Computed values

r²SCAN+rVV10 run on C4H10Cl2N10Zn (space group C2/c) finished: magnitude of the Cl quadrupole coupling constant = 18.9 MHz, highest Cl NQR frequency = 9.46 MHz
r²SCAN+rVV10 run on CuMnTe₄ (space group P2/m, No. 10) finished: DOS at the Fermi level (SOC included) = 0.45 per eV per atom
r²SCAN+rVV10 run on B-ended Ta₂B(001) (CuAl2 structure) covered by Cu(111) finished: ideal work of separation = 3.80 J/m^2, interfacial work of adhesion (bounded above by 2γ of the metal) = 3.71 J/m^2, contact angle = 0 degrees, metal–substrate distance = 1.67 Å
r²SCAN run on RhPt2 (space group Immm) finished: real permittivity ε′ at 633 nm = -24, ε″(633 nm) = 28
r²SCAN+rVV10 run on InBi (space group P4/nmm) finished: overall nucleus-to-nucleus thickness of the 2D sheet = 3.90 Å, monolayer strain on release from the crystal = -5.3 %, interlayer spacing in the crystal = 5.16 Å, minimum interlayer atom–atom distance = 3.70 Å
HSE run on K₂TlPaS₄ (space group P2/m, No. 10) finished: calculated band gap E_g = 1.96 eV
r²SCAN+rVV10 with HSE06 band edges run on ordered Cd₀.₅Zn₀.₅Te (space group P3m1, No. 156), substitutional F impurity at the Te site (FTe), site 1a: 0 0 0.38 finished: zero-phonon line for electron capture in charge state 0 = 1.07 eV, ⟨ħω⟩ (e⁻ capture, initial q = 0) = 9 meV, configuration-coordinate crossing-point barrier for electron capture by the 0 charge state = 0.00 eV
DFT-LDA run on Zr₃TaC₄ (space group Pm3̄m, No. 221) finished: formation enthalpy = -0.88 eV atom⁻¹
HSE run on CsTlOsO₄ (space group I4̄, No. 82) finished: calculated band gap E_g = 2.57 eV
DFT-LDA run on CdSnSeTe, sheet, +2% biaxial strain in its plane finished: elastic strain energy = 3.647 meV atom⁻¹, avg. in-plane σ_2D (tension > 0) = 0.846 N/m
the study of adsorption in HSE06+D4 (starting from r²SCAN+rVV10's structures) run on PtS (space group P42/m), (121) surface finished: adsorption energy of oxygen from HSE06 with the D4 dispersion correction = 1.46 eV, energy of adsorption of CO from the D4-corrected HSE06 hybrid functional = -1.97 eV, difference in adsorption energies (O minus CO) at the HSE06-D4 level = 3.43 eV
optB88-vdW run on HfPo (space group P63/mmc) finished: DOS near E_F (about ±0.4 eV) = 0.475 states/eV per atom
r²SCAN run on Y₂ScIn₂ (space group Immm, No. 71) finished: formation enthalpy = -0.51 eV atom⁻¹
r²SCAN run on LiSrB9O15 (space group R3c) finished: elastic constant C11 = 64.3 GPa, elastic constant C12 = 21.2 GPa, elastic constant C13 = 33.0 GPa, elastic constant C33 = 98.1 GPa, elastic constant C44 = 28.0 GPa, elastic constant C14 = 13.8 GPa
r²SCAN+U run on ferric arsenate (space group P6₄22, No. 181) finished: mean Fe Bader volume = 10.0 Å3, mean As Bader volume = 7.9 Å3, mean O Bader volume = 20.1 Å3
HSE run on Ba₃Mg₄Zn₄ (space group I4̄2m, No. 121), neutral Mg-on-Zn antisite defect (MgZn), 33-atom supercell, elemental reference states (remark: doubtful: it includes the strain energy of another functional's geometry) finished: ΔE_f = 0.31 eV